Q: What does r2SCAN+rVV10 give for Ni(001) on SiO2(001) (α-cristobalite structure)?
A: The interface distance d_int is 1.54 Å.

Task: estimate the r2SCAN+rVV10 result for the In(101)/Nb2O5(110) interface.
Answer: interface distance d_int 2.27 Å

Task: estimate the r2SCAN+rVV10 result for the Rh(001)/polar orthorhombic hafnia-structured ZrO2(110) interface.
Answer: interface distance d_int 1.76 Å

Q: What does r2SCAN+rVV10 give for Ir(111) on TiO2(101) (anatase structure)?
A: The interface distance d_int is 2.03 Å.

Task: estimate the r2SCAN+rVV10 result for the Pt(111)/CaCO3(10−14) interface.
Answer: interface distance d_int 2.34 Å

Q: What does r2SCAN+rVV10 give for Co(0001) on MgSiN2(100) (β-NaFeO2 structure)?
A: The interface distance d_int is 1.86 Å.